Simulation summary

When TaInBa2O6 (Fm-3m) is calculated with r²SCAN, the strongest infrared line is 574 cm-1, the strongest infrared line's intensity is 3752 km/mol, the total infrared intensity is 10451 km/mol and the highest polar longitudinal frequency is 707 cm-1.
When TaI2Cl2 (Immm) is calculated with r2SCAN+rVV10, the bulk over shear modulus is 1.56, the longitudinal sound speed is 2.49 km/s, the transverse sound speed is 1.46 km/s, the mean sound speed is 1.62 km/s, the Debye temperature is 155 K and the minimum lattice thermal conductivity is 0.31 W/(m K).
We ran r2SCAN+U on Co2Mn3O8 (Pmn21) (at 300 K) and found that its lattice thermal conductivity is 18 W/(m K), its isotopically pure lattice thermal conductivity is 18 W/(m K), its lattice thermal conductivity in 100 nm grains is 9.7 W/(m K), its lattice thermal diffusivity is 6.3 mm²/s, its isochoric heat capacity is 2.94 MJ/(m³ K) and its heat capacity weighted anharmonic linewidth percent of frequency is 0.82.
We ran HSE06 on a Pb antisite on the Ti site (Pb_{Ti}) in Ti3Pb2O8 (C2/m) (4h site at (0, 0.26, 0.5)) and found that its transition level above valence band (0/-2) is 1.34 eV and its transition level below conduction band (0/-2) is 1.48 eV.
We ran r2SCAN with spin–orbit coupling on holes in SrIn2P2 (P63/mmc) (remark: The undoped crystal's own electrons and holes change the coefficient by 10 μV/K or more up to 10¹⁸ per cm³ at 900 K, and the second set's often at heavier doping and lower temperature too. Those values hang on the gap, and on giving electrons and holes the same relaxation time. r2SCAN usually makes a gap too narrow. HSE06 gives these bands a gap of 1.03 eV) and found that its Seebeck coefficient at 600 K (doping 1e+18 per cm³) is 424 μV/K, its Seebeck coefficient at 600 K (doping 1e+19 per cm³) is 233 μV/K and its Seebeck coefficient at 600 K (doping 1e+20 per cm³) is 84 μV/K.
We ran r2SCAN+rVV10 on amorphous Si–B–C (70 at.% Si, 13 at.% B and 17 at.% C, 2.314 g/cm3) (remark: a learned potential made the glass; this method failed its lab check; its conductivities tend to be low) and found that its Allen-Feldman thermal conductivity at 300 K is 0.766 W/(m K) and its thermal diffusivity at 300 K is 0.424 mm²/s.
We ran HSE06 with spin–orbit coupling on mobile holes (h⁺) in Ga2HgSe2 (R-3m) and found that its highest power factor over relaxation time (with a coefficient of at least 100 microvolt per K, 300 K) is 8.6 ×10¹⁰ W/(m K² s) and its highest power factor over relaxation time (with a coefficient of at least 100 microvolt per K, 600 K) is 28 ×10¹⁰ W/(m K² s).
We ran r2SCAN+rVV10 on BaCaNi (C2/m) and found that its field gradient Vzz (Ba) is -7.75 ×10²¹ V/m², its field gradient's asymmetry (Ba) is 0.35, its quadrupole coupling size (Ba) is 44.2 MHz, its highest NQR line (Ba) is 22.6 MHz, its field gradient Vzz (Ca) is 2.10 ×10²¹ V/m² and its field gradient's asymmetry (Ca) is 1.
When Bi2Ca5 (C2/c) is calculated with r2SCAN+rVV10, the nearest neighbours (Ca–Bi) is 3.17 Å.
We ran r²SCAN on IrMn4V5 (P4/mmm) and found that its log moment slope with log volume is 1.87 and its hydrostatic bulk modulus is 110 GPa.
When Heusler GaMnRu2(100) (Fm-3m) (top layer 2 Ru, then MnGa) is calculated with r²SCAN, the work function is 4.10 eV.
We ran HSE06 on Ga3CuAs2Te2 (P-4m2) and found that its computed band gap is 0.92 eV.
We ran r2SCAN+rVV10 on YAlSe3 (Pm) and found that its elastic constant (C44) is 19.7 GPa, its elastic constant (C55) is 13.5 GPa, its elastic constant (C66) is 12.2 GPa, its elastic constant (C15) is 4.2 GPa, its elastic constant (C25) is 0.0 GPa and its elastic constant (C35) is 4.5 GPa.
When RhCaSr3 (C2221) is calculated with r2SCAN+rVV10, the shear modulus is 9.9 GPa, the Young's modulus is 25.0 GPa, the Poisson ratio is 0.26, the density is 3.26 g/cm³, the hydrostatic bulk modulus is 17.3 GPa and the universal anisotropy index is 0.55.
We ran r²SCAN on Pd2Ca3(11-26) (R-3) (top layer Ca (out of Ca3Pd), then Ca2Pd (out of Ca3Pd) and Ca3Pd4) and found that its surface energy is 0.80 J/m².
We ran r2SCAN+rVV10 with HSE06 band edges on a Ba antisite on the Hg site (Ba_{Hg}) in HgBaSe2 (Pmc21) (site 2b, x/a = 0.5, y/b = 0.14, z/c = 0.51) and found that its emission width at 300 K (electron capture at charge +1) is 0.41 eV.